First-principles data

1. MnCl2 [P-3m1]: r2SCAN+rVV10 unit-cell volume (Z = 1) 67.26 Å³
2. NaC [P-6m2]: DFT-LDA unit-cell volume (Z = 1) 24.54 Å³
3. TaNb2Mo5 [I4/mmm]: MS0 unit-cell volume 260.0 Å³, number of formula units Z 2, volume per atom 16.25 Å³
4. L12 LaPb3 [Pm-3m]: DFT-LDA unit-cell volume (Z = 1) 112.6 Å³, volume per atom 28.14 Å³
5. LiCd2AlS4 [P21]: r2SCAN+rVV10 unit-cell volume (16 atoms) 354.6 Å³, volume per atom 22.16 Å³
6. Cs4TcAg3P4 [P-43m]: r²SCAN unit-cell volume 340.8 Å³, number of formula units Z 1
7. Lu2Si2O7 [Fd-3m]: r²SCAN unit-cell volume 860.4 Å³, number of formula units Z 8
8. Ag2In2GeO6 [C2/m]: GGA-PBEsol unit-cell volume 320.7 Å³, number of formula units Z 2, volume per atom 14.58 Å³
9. C10H10F6ClN2P [C2/m]: r2SCAN+rVV10+SOC unit-cell volume 667.4 Å³, number of formula units Z 2
10. Sc2AlAs3 [P-6m2]: vdW-DF-cx unit-cell volume (Z = 1) 121.1 Å³
11. NaGeP [R3m]: GGA-PBEsol unit-cell volume (hexagonal axes) 193.0 Å³, number of formula units Z 3
12. Ba3Sn2 [P4/mbm]: r²SCAN unit-cell volume (Z = 2) 432.4 Å³
13. WCrO6 [P4/mmm]: revPBE unit-cell volume (8 atoms) 105.5 Å³, volume per atom 13.19 Å³
14. Cd3ZnS3Te [Pm]: Stillinger-Weber (force field) unit-cell volume 205.5 Å³, number of formula units Z 1, volume per atom 25.69 Å³
15. Lu3In3Te2Se4 [P1]: GGA-PBEsol (remark: doubtful: it relaxed to a cell whose proportions differ from the given one's by over 8%) unit-cell volume (Z = 1) 337.8 Å³, volume per atom 28.15 Å³
16. Ni8In4MoTe8 [P63/mmc]: r2SCAN+rVV10 unit-cell volume (Z = 2) 845.5 Å³, volume per atom 20.13 Å³
17. CdSbP [C2]: PET-OMat-S (machine-learned potential) unit-cell volume 331.8 Å³, number of formula units Z 4
18. BeZn3S2Se2 [Amm2]: GGA-PBEsol unit-cell volume 309.9 Å³, number of formula units Z 2
19. MnFeCoAl [F-43m]: r²SCAN unit-cell volume 190.9 Å³, number of atoms in the cell 16
20. NiCuF6 [R-3]: r²SCAN (remark: doubtful) unit-cell volume (hexagonal axes, Z = 3) 258.7 Å³
21. orthorhombic NaMnO2: PBE+U unit-cell volume 90.88 Å³, number of formula units Z 2, volume per atom 11.36 Å³
22. cubic perovskite BaNbO3 [Pm-3m]: WC unit-cell volume 68.18 Å³, number of atoms in the cell 5
23. CdInAlSe3Te [P1]: PET-OMat-S (machine-learned potential) unit-cell volume (Z = 1) 211.0 Å³
24. ZrPt2S3Se3 [P3m1]: vdW-DF-C09 unit-cell volume (9 atoms) 183.4 Å³